ScIr2Ge (I4/mmm, tetragonal) | DFT-PBEsol | unit cell volume 119.4 Å³ | number of formula units Z 2
KTlS (P21/m, monoclinic) | hybrid DFT (HSE06) | cell volume V 194.8 Å³ | number of atoms in the cell 6
Ni6BP2 (P-62m) | DFT (r2SCAN) | volume of the conventional unit cell (9 atoms) 89.73 Å³
KAgMgSeS (P-1, triclinic) | PET-MAD-S 1.6 (machine-learned potential) | volume of the conventional unit cell (Z = 2) 272.0 Å³ | volume per atom 27.20 Å³
Mn2CoZn (P4mm, tetragonal) | DFT (r2SCAN) | unit cell volume (4 atoms) 53.83 Å³ | volume per atom 13.46 Å³
Ti8PdAu3 (P4/mmm) | DFT (r2SCAN) | cell volume (Z = 1) 200.9 Å³
Ti2SiN (R-3m, rhombohedral) | DFT (r2SCAN) | volume of the unit cell (hexagonal axes, 12 atoms) 150.7 Å³ | volume per atom 12.55 Å³
MgGa2O2 (I41/amd, tetragonal) | DFT (r2SCAN) | unit cell volume 282.0 Å³ | number of atoms in the cell 20
tetragonal PbTiO3 | DFT-PBEsol | unit cell volume 63.52 Å³ | number of formula units Z 1
GaBP2 (P-4m2, tetragonal) | SevenNet-0 (machine-learned potential) | volume of the conventional unit cell 62.68 Å³ | number of formula units Z 1
Ni2Rh2O5 (C2/c, monoclinic) | r²SCAN+U | volume of the conventional unit cell 360.7 Å³ | number of formula units Z 4
InBNAs (P-6m2, hexagonal) | r²SCAN+D3(BJ) | cell volume 73.19 Å³ | number of atoms in the cell 4 | volume per atom 18.30 Å³
Ca3Be2F10 (P-1, triclinic) | r²SCAN+rVV10 | unit cell volume 178.4 Å³ | number of atoms in the cell 15
TlCu3O2 (P-3m1, trigonal) | hybrid DFT (HSE06) | unit cell volume (6 atoms) 107.2 Å³
HfMo4C5 (P63/mmc, hexagonal) | DFT (r2SCAN) | unit cell volume (20 atoms) 213.8 Å³
NbMoSe2Te2 (P-6m2, hexagonal) | vdW-DF-cx | cell volume (6 atoms) 140.1 Å³ | volume per atom 23.34 Å³
rutile NbO2 | DFT-PBEsol | unit cell volume (6 atoms) 69.93 Å³
KTcCl3 (C2/c, monoclinic) | r²SCAN+rVV10 | volume of the unit cell (Z = 8) 982.8 Å³
MgZnSe2 (P3m1) | SevenNet-l3i5 (machine-learned potential) | conventional cell volume 101.7 Å³ | number of atoms in the cell 4 | volume per atom 25.44 Å³
Ag3Cu3Pb2 (Pmm2, orthorhombic) | DFT (LDA) | unit-cell volume 134.4 Å³ | number of formula units Z 1
LaAl3 (P63/mmc, hexagonal) | DFT (r2SCAN) | unit cell volume 506.4 Å³ | number of formula units Z 6 | volume per atom 21.10 Å³
TeI2 (P42/mnm, tetragonal) | DFT (LDA) | cell volume V (Z = 2) 261.2 Å³
phenacite-type Ge3N4 | MS2 | unit cell volume (14 atoms) 177.6 Å³
Y2ScAsN4 (Pmm2, orthorhombic) | DFT-PBE | cell volume V (Z = 1) 124.9 Å³